Simulation summary

* CuZn2GaTe4 (I-42m): HSE theoretical bandgap 1.8 eV
* Nb6Mg3O11 (P-3m1): r²SCAN √⟨u²⟩ per Cartesian component for Mg at 298 K 0.069 Å, √⟨u²⟩ per Cartesian component for Nb at 298 K 0.051 Å, √⟨u²⟩ per Cartesian component for O at 298 K 0.069 Å
* In0.375Al0.5Ga0.125N/In0.0625Al0.9375N heterostructure, (0001) orientation, at the in-plane lattice constant of GaN: HSE06 with spin–orbit coupling conduction band offset (In0.0625Al0.9375N relative to In0.375Al0.5Ga0.125N) 1.53 eV, theoretical bandgap of In0.0625Al0.9375N 4.72 eV
* VLaO4 (P2_1/c), substitutional Mg impurity at the La site: r2SCAN with HSE06 band edges (+2/+3) CTL above the VBM 0.42 eV, (+2/+3) CTL below the CBM 4.73 eV, (+1/+2) CTL above the VBM 1.08 eV, (+1/+2) CTL below the CBM 4.07 eV, (-1/+1) CTL above the VBM 1.46 eV, (-1/+1) CTL below the CBM 3.69 eV
* CuTa2P6O21 (P2_1/c): HSE theoretical bandgap 4.2 eV
* Ti2AlC MAX phase (P63/mmc): PBEsol+DMFT largest persistent d-electron local moment in the paramagnet 0.068 μ_B, largest instantaneous d-shell magnetic moment 1.553 μ_B
* Cr5AgS8 (P2_1/m): r²SCAN C11 125 GPa, C12 32.2 GPa, C13 34.8 GPa, C22 151 GPa, C23 39.1 GPa, C33 113 GPa
* Mg4Sc5 (I4/mmm): r²SCAN cell volume per atom 24 Å³/atom
* Cd2PuLaSb2O2 (P4mm): r²SCAN principal component of the electric field gradient at the lanthanum site 13.0 ×10²¹ V/m², EFG asymmetry (La) 0.00, modulus of the lanthanum nuclear quadrupole coupling e²Qq/h 64.7 MHz, position of the highest-frequency peak in the lanthanum NQR spectrum 13.9 MHz, principal component of the electric field gradient at the cadmium site 2.60 ×10²¹ V/m², EFG asymmetry (Cd) 0.61
* SnRhSc2 (P4/mmm): r²SCAN reflectance (λ = 450 nm) 50 %, reflectance (λ = 550 nm) 51 %, reflectance (λ = 633 nm) 55 %, reflectance (λ = 650 nm) 57 %
* Hf4CoSi (I422): GAM electronic density of states near the Fermi level (within about 0.2 eV) 1.036 states/eV per atom
* WPr2C2 (P4_2/mnm): r²SCAN worst-axis resistivity scaling figure of merit ρ0 × λ 49.4 ×10⁻¹⁶ Ω m²
* TcWTaC2N (Amm2): r²SCAN G-modulus 263 GPa, E 641 GPa
* Ni2YF7 (P2_12_12_1): r2SCAN+U density ρ 4.57 g/cm³, decomposition energy ΔEd (compound minus competing phases) 57 meV atom⁻¹
* RuK2RbO4 (I-4): r²SCAN E_above_hull 79 meV atom⁻¹, E_coh per atom 3.91 eV atom⁻¹, density ρ 3.36 g/cm³
* Cu2CaO4 (Pmna): r²SCAN position of the strongest infrared absorption band 660 1/cm, IR intensity of the most intense mode 786 km/mol, total integrated IR intensity 2778 km/mol, highest LO frequency of the IR-active modes 715 1/cm